Simulation summary

GGA-PBEsol gives NbVMo2 (Imm2) a unit-cell volume of 121.8 Å³ and a number of atoms in the cell of 8.
PBE+D3 gives rock-salt AgCl (Fm-3m) a unit-cell volume of 167.4 Å³ and a number of atoms in the cell of 8.
r²SCAN predicts that Sc2Hf2ZrPt5 (Cmcm) has a unit-cell volume (Z = 4) of 748.8 Å³.
rMS-RPBEl gives WP4 (C2/c) a unit-cell volume (Z = 4) of 323.5 Å³.
HSE gives ordered CuBTe0.5Se1.5 (C2) a unit-cell volume (16 atoms) of 289.8 Å³ and a volume per atom of 18.11 Å³.
GGA-PBEsol predicts that Ti5Cu (Cmmm) has a unit-cell volume (Z = 2) of 187.8 Å³.
r²SCAN gives Ca3Rh3Zn (Cmcm) a unit-cell volume (28 atoms) of 585.5 Å³.
r²SCAN+rVV10 gives Sn3Sb (C222) a unit-cell volume of 220.4 Å³, a number of atoms in the cell of 8 and a volume per atom of 27.55 Å³.